DFT results

Calculations on Ag8Cu (space group C2/m) with r2SCAN yield a conventional cell volume (Z = 2) of 300.6 Å³.

Calculations on RuNi4Ga5 (space group P4/mmm) with PBEsol yield a conventional cell volume of 122.0 Å³ and a number of formula units Z of 1.

With PET-OMat-S (machine-learned potential), we obtain for FeSi-type ruthenium monosilicide a conventional cell volume (8 atoms) of 106.1 Å³.

With r²SCAN+U+rVV10, we obtain for Tl3Cu2NiBr9 (space group P-3m1) a conventional cell volume (Z = 1) of 391.4 Å³.

Calculations on TiCr2Mn (space group F-43m) with BEEF-vdW yield a conventional cell volume of 196.7 Å³ and a number of atoms in the cell of 16.

Calculations on theta-Fe4Al13 (space group C2/m) with r²SCAN+rVV10 yield a conventional cell volume (Z = 6) of 1431 Å³.

With r2SCAN, we obtain for SrGeP2 (space group I-42d) a conventional cell volume of 388.8 Å³ and a number of formula units Z of 4.

Calculations on Al5InP2As3Sb (space group Pmm2) with GFN1-xTB (tight binding) yield a conventional cell volume of 272.0 Å³ and a number of formula units Z of 1.

With Stillinger-Weber (force field), we obtain for ordered Cd0.8Hg0.2S0.8Te0.2 (space group I-4m2) a conventional cell volume of 530.5 Å³ and a number of atoms in the cell of 20.

Calculations on cobalt(II) selenide (space group P6_3/mmc) with LDA yield a conventional cell volume (Z = 2) of 54.89 Å³.

With mBEEF, we obtain for TaSnSi2CGe3 (space group Cm) a conventional cell volume (Z = 2) of 330.1 Å³.

With PBE+D3(BJ), we obtain for SrSeS (space group Cc) a conventional cell volume of 323.3 Å³ and a number of formula units Z of 4.